| formula | space group | system | functional | result |
|---|---|---|---|---|
| Cu<sub>3</sub>Sn<sub>2</sub>S<sub>2</sub> | R-3m, No. 166 | - | r2SCAN+D3(BJ) | formation energy -0.10 eV/atom |
| Ru<sub>2</sub>As<sub>3</sub>P | Pm, No. 6 | - | vdW-DF3-opt2 | formation energy -0.41 eV/atom |
| Ga<sub>4</sub>SnSb<sub>2</sub>Te | I-4, No. 82 | - | DFT (r2SCAN) | density 5.42 g/cm³; energy above competing phases 23 meV/atom; cohesive energy 2.94 eV/atom |
| MoPdPt | Pmmn, No. 59 | - | DFT (r2SCAN) | states at the Fermi level 0.66 per eV per atom |
| LaMnRuGe<sub>2</sub> | I-4m2, No. 119 | - | DFT (r2SCAN) | shear modulus 64 GPa; Young's modulus 161 GPa |
| La<sub>8</sub>GeTe<sub>4</sub>S<sub>3</sub> | R-3m, No. 166 | - | r2SCAN+rVV10 | interband ε2 (3 eV) 6.3; interband ε2 (5 eV) 8.1 |
| Mg<sub>6</sub>Pd<sub>3</sub>Sn | C2/c, No. 15 | (111) slab | DFT (r2SCAN) | surface energy 0.97 J/m2 |
| Tl<sub>2</sub>TiO<sub>3</sub> | Pnma, No. 62 | - | DFT (r2SCAN) | bulk modulus 26 GPa |
| TaFeB<sub>4</sub> | P6/mmm, No. 191 | neutral Vac<sub>Ta</sub>, 24 atoms per supercell | PBEsol+DMFT | largest lasting moment of a d shell in the paramagnet 0.395 μB; largest instantaneous moment of a d shell 1.712 μB |
| TiZrS<sub>2</sub>Se<sub>2</sub> | P-3m1, No. 164 | pressure: 6 GPa | HSE06+D3(BJ) | density of states within about 0.2 eV of the Fermi level 0.105 states/eV per atom |
| RbMgAuTe<sub>2</sub> | Cmme, No. 67 | - | r2SCAN+rVV10 | formation energy -0.85 eV/atom |
| cubic C(110) on a trigonal GeO<sub>2</sub>(10-11) substrate | - | - | r2SCAN+rVV10 | shortest distance across 1.35 Å |
| BaIn2As2 | P21/m | - | r2SCAN+rVV10 | elastic constant (C44) 17.7 GPa; elastic constant (C55) 19.5 GPa; elastic constant (C66) 45.5 GPa; elastic constant (C15) -6.2 GPa; elastic constant (C25) -1.9 GPa; elastic constant (C35) -13.0 GPa |
| orthorhombic YF<sub>3</sub>(101) on a rhombohedral YOF(0001) substrate | - | - | r2SCAN+rVV10 with HSE06 band edges | valence offset (film less substrate) -2.93 eV; conduction offset (film less substrate) 0.72 eV |
| Pd<sub>4</sub>Zn<sub>3</sub>In<sub>2</sub> | C2/m, No. 12 | - | DFT (r2SCAN) | formation energy -0.48 eV/atom |
| SrIn | Cmcm, No. 63 | - | MS1 | computed band gap 0.00 eV |